First-principles data

Crystal	Space group	Functional	Result
orthorhombic La2RhSi3	No. 69	r²SCAN	imaginary part of the interband dielectric function at 3 eV 15; imaginary part of the interband dielectric function at 5 eV 11
tetragonal SrSmAlO4	No. 107	r²SCAN	mean atoms-in-molecules (AIM) charge on Sr 1.57 e; mean atoms-in-molecules (AIM) charge on Sm 2.15 e; mean atoms-in-molecules (AIM) charge on Al 2.59 e; mean atoms-in-molecules (AIM) charge on O -1.58 e
orthorhombic ZrNb3C4	No. 47	OFR2	average volume per atom 12 Å3/atom
hexagonal ordered ZrI1.5Cl1.5	No. 189	HSE06	calculated lowest direct bandgap 0.92 eV; calculated Eg (with SOC) 0.87 eV; calculated minimum vertical band gap in the presence of SOC 0.92 eV